Simulation summary

Compound & Space group & Functional & Square root of the per-axis mean-square displacement (MSD) of Ag at 0 K [Å] & Square root of the per-axis mean-square displacement (MSD) of Ba at 0 K [Å] & Square root of the per-axis mean-square displacement (MSD) of Se at 0 K [Å] & Square root of the per-axis mean-square displacement (MSD) of F at 0 K [Å] \\
\hline
BaAgSeF & P4/nmm & DFT-r2SCAN & 0.053 & 0.039 & 0.045 & 0.066 \\